CdAs₂ (I4₁22, tetragonal)
functional: r2SCAN+rVV10
incompressibility: 48 GPa

Li3CoO4 (Cmmm), on the lattice of Li3IrO4
functional: SevenNet-l3i5 (machine-learned potential)
softest optical mode frequency at q = 0 (negative if unstable): -100.1 cm⁻¹

CsPdCl₃ (Ibam, orthorhombic)
functional: r2SCAN+rVV10 shifted to the HSE06 gap
refractive index at 589 nm for light polarized along a: 2.06
refractive index at 589 nm for light polarized along b: 1.99
real part of the refractive index for E ∥ c at 589 nm: 1.66

Ti₂TaW₃N₆ (Pmm2, orthorhombic), neutral N vacancy (next to 2 Ti and 4 W), 24-atom simulation cell
functional: DFT (r2SCAN)
density of states within about 0.4 eV of the Fermi energy: 0.241 states/eV per atom

TiPtSi (F-43m)
functional: HSE06 + spin-orbit coupling
900 K intrinsic carrier concentration: 2.1e+16 per cm³

Y₄MgCr₃O₁₂ (P-1, triclinic)
functional: r2SCAN+U
effective electron mass along a direction 3° from [010]: 1.5 m_e
m_e* (5° from a*): 5.5 m_e
m_e* (5° from [001]): 39 m_e

Y₅SiSe₄ (I4/m, tetragonal), neutral Y vacancy (next to 5 Se and 1 Si), 30-atom host supercell, chemical potentials taken from the elemental phases
functional: DFT (r2SCAN)
defect formation energy: 1.74 eV

Ca₂AuZn₆ (P-3m1, trigonal)
functional: DFT (r2SCAN)
number of 5d electrons per gold atom in filled states: 9.8
occupied Au 5d band center relative to the Fermi level: -4.94 eV
number of 3d electrons per zinc atom in filled states: 10
occupied Zn 3d band center relative to the Fermi level: -7.55 eV